Computed values

AgAu₂CuSc₄ in R-3m, No. 166 | r2SCAN | enthalpy of formation -0.57 eV/atom
InLa₃Pd₈ in R3m, No. 160 | r2SCAN | enthalpy of formation -0.77 eV/atom